{"formula": "tetragonal Cu2Si2U", "sg": "No. 139", "xc": "HSE06", "net moment [μB/formula unit]": 0.00}
{"formula": "orthorhombic SV", "sg": "No. 59", "xc": "r2SCAN", "net moment [μB/formula unit]": 0.00}
{"formula": "tetragonal Au11Eu5In4", "sg": "No. 79", "xc": "PBE", "net moment [μB/formula unit]": 6.94}
{"formula": "Mn3Al2Ge", "sg": "Cmmm", "xc": "HSEsol", "remark": "other calculations of this phase find no net moment", "net moment [μB/formula unit]": 9.53}
{"formula": "Y3BiO6", "sg": "Pca21", "xc": "r²SCAN+rVV10", "net moment [μB/formula unit]": 0.00}
{"formula": "cubic O12Sr4TaTi3", "sg": "No. 229", "xc": "r2SCAN", "net moment [μB/formula unit]": 0.00}
{"formula": "trigonal As2O6Sr", "sg": "No. 162", "xc": "rev-vdW-DF2", "net moment [μB/formula unit]": 0.00}
{"formula": "half-Heusler LiMgP", "xc": "HSE06", "net moment [μB/formula unit]": 0.00}
{"formula": "triclinic O48Pb15PoZr16", "sg": "No. 1", "xc": "r2SCAN", "net moment [μB/formula unit]": 0.00}
{"formula": "KW3Si6N12", "sg": "P-62m", "xc": "r2SCAN", "net moment [μB/formula unit]": 0.00}
{"formula": "TlV2O5", "sg": "P21/c", "xc": "r²SCAN+U", "remark": "the magnetic order is undecided", "net moment [μB/formula unit]": 1.00}
{"formula": "tetragonal Mn3N3Ti", "sg": "No. 123", "xc": "r2SCAN", "net moment [μB/formula unit]": 3.89}
{"formula": "orthorhombic Ge3MoSr3V2", "sg": "No. 51", "xc": "r2SCAN", "net moment [μB/formula unit]": 0.00}
{"formula": "Ba2CrS4", "sg": "P21/m", "xc": "r2SCAN", "net moment [μB/formula unit]": 2.00}
{"formula": "Y2Fe2Al", "sg": "P4/mbm", "xc": "r2SCAN", "net moment [μB/formula unit]": 3.87}
{"formula": "triclinic Co3Ni8O32P8Sn", "sg": "No. 1", "xc": "r²SCAN+U", "remark": "the magnetic order is undecided", "net moment [μB/formula unit]": 5.00}
{"formula": "PrB2O4Cl", "sg": "P-1", "xc": "r²SCAN+rVV10", "remark": "4f moments left out", "net moment [μB/formula unit]": 0.00}
{"formula": "tetragonal CoFe2Ge", "sg": "No. 123", "xc": "r2SCAN", "net moment [μB/formula unit]": 7.26}
{"formula": "rhombohedral GdRbSe2", "sg": "No. 166", "xc": "PBEsol", "remark": "other calculations of this phase find no net moment", "net moment [μB/formula unit]": 7.0}
{"formula": "Sc2Zr2O7", "sg": "Fd-3m", "xc": "r2SCAN", "net moment [μB/formula unit]": 0.00}
{"formula": "cubic LuRh4Zn3", "sg": "No. 229", "xc": "r2SCAN", "net moment [μB/formula unit]": 0.00}
{"formula": "tetragonal MnPRhRu", "sg": "No. 129", "xc": "r2SCAN", "net moment [μB/formula unit]": 4.98}
{"formula": "orthorhombic Co2Fe3Ni2Pt", "sg": "No. 69", "xc": "PBEsol", "remark": "another spin order may be lower", "net moment [μB/formula unit]": 12.89}
{"formula": "Hf2TiVO8", "sg": "P2", "xc": "PBEsol", "remark": "another spin order may be lower", "net moment [μB/formula unit]": 1.00}
{"formula": "orthorhombic B2W", "sg": "No. 59", "xc": "PBE", "net moment [μB/formula unit]": 0.00}
{"formula": "layered LiVO2", "sg": "R-3m", "xc": "r²SCAN+D3", "remark": "in its own antiferromagnetic order", "net moment [μB/formula unit]": 0.00}
{"formula": "LaNi2P2", "sg": "I4/mmm", "xc": "PBE", "net moment [μB/formula unit]": 0.00}
{"formula": "TmPdSb", "sg": "F-43m", "xc": "LDA", "remark": "other calculations of this phase find no net moment", "net moment [μB/formula unit]": 1.52}
{"formula": "monoclinic Nb11Ta2Te26", "sg": "No. 15", "xc": "r²SCAN+D4", "net moment [μB/formula unit]": 0.00}
{"formula": "tetragonal Co2MnNi4Pt", "sg": "No. 123", "xc": "PBEsol", "remark": "another spin order may be lower", "net moment [μB/formula unit]": 8.68}
{"formula": "monoclinic C3CaN10Si4", "sg": "No. 3", "xc": "PBE0", "net moment [μB/formula unit]": 0.00}
{"formula": "SnCu3O4", "sg": "Pc", "xc": "r2SCAN", "remark": "another spin order may be lower", "net moment [μB/formula unit]": 1.12}